Calculated properties

DFT-r2SCAN predicts that hexagonal SmPtAs [P6_3/mmc, No. 194] has an electron–phonon coupling constant λ of 0.28, a partial λ of the lowest three phonon branches relative to λ_tot of 21 %, a superconducting transition temperature neglecting 4f magnetic moments of 0.00 K, a Tc (anisotropic gap, no 4f moments) of 0.00 K, a renormalized Sommerfeld coefficient γ0(1 + λep) of 2.4 mJ/(K² mol of formula units) and a sum of the spin-up and spin-down DOS at the Fermi energy of 0.27 per eV per atom. DFT-r2SCAN gives monoclinic Pt2GaBi [P2_1/m, No. 11] a N(EF) with SOC of 0.41 per eV per atom. DFT-r2SCAN gives monoclinic ordered TiCoSi0.5Ge0.5 [Pm, No. 6] (ordered, space group Pm, 42% unlike pairs) a ΔEf of -0.67 eV atom⁻¹. DFT-r2SCAN predicts that trigonal VCrC [P3m1, No. 156] (fixed HfCrC cell) (remark: doubtful: the cells may be in different spin or electronic states, so their differences needn't come from the stated change) has a mean nearest-neighbour (NN) spacing of 2.044 Å. r2SCAN+rVV10 predicts that rhombohedral ordered K0.75Na0.25TlBr2 [R-3m, No. 166] has an ab-plane hole mass of 2.1 m_0 and a c-axis hole mass mh,c of 0.63 m_0. HSEsol gives monoclinic SbAs3Te6 [Cm, No. 8] a ΔEf of -0.03 eV atom⁻¹. DFT-r2SCAN predicts that monoclinic Pb2TiO(SeO3)2ClF [P2_1, No. 4] has a shear modulus of 25.4 GPa, a Young's modulus E of 63.4 GPa, a lateral contraction ratio ν of 0.25, a density of 5.79 g cm⁻³, a bulk modulus of 40.2 GPa and a universal anisotropy of 0.84. Experimentally, Pb2TiO(SeO3)2ClF (P21) has a density of 5.867 g/cm³ (monoclinic, calculated from X-ray cell). RPA@r2SCAN gives TePCl [P3m1] a ΔEf of -0.14 eV atom⁻¹.